Computed values

| compound | space group | functional | result |
|---|---|---|---|
| full-Heusler TiCo2Si | - | r2SCAN | unit-cell volume (Z = 4) 186.6 Å³ |
| W3Ta2Mo7 | Immm | r2SCAN | unit cell volume 384.6 Å³; number of formula units Z 2; volume per atom 16.02 Å³ |
| Ca2Ge3O8 | No. 12 | r2SCAN | unit cell volume (Z = 2) 302.6 Å³ |
| VTi3N | No. 10 | r2SCAN | unit cell volume (Z = 1) 69.25 Å³ |
| Ru3TaSi2 | No. 123 | TPSS | unit-cell volume 81.02 Å³; number of atoms in the cell 6 |
| Mg2Bi3As | C2 | r2SCAN | unit-cell volume (12 atoms) 372.2 Å³; volume per atom 31.02 Å³ |
| Al5NiRh4 | No. 123 | HSE06 | volume of the unit cell (10 atoms) 128.3 Å³ |
| NiFeSi4 | No. 166 | r²SCAN+rVV10 | volume of the conventional unit cell (hexagonal axes, Z = 3) 228.2 Å³ |